Calculated properties

anisotropic Eliashberg theory in r²SCAN run on tetragonal CaRuSi [P4/nmm] finished: anisotropic Migdal–Eliashberg critical temperature Tc (r²SCAN, SOC-corrected where applicable) = 0.0 K
DFT (r2SCAN) run on tetragonal lutetium pyrogermanate, at 600 K finished: frequency below which phonons contribute 50% of κL in 100 nm grains = 57 1/cm, frequency below which phonons contribute 90% of κL in 100 nm grains = 119 1/cm
optB88-vdW run on orthorhombic InGa4Sb3Te3 [Pmm2] (remark: doubtful: it includes the strain energy of another functional's geometry) finished: ΔHf = -0.18 eV atom⁻¹
RPA@r²SCAN run on anti-CdI2-type dititanium oxide finished: ΔHf = -1.93 eV atom⁻¹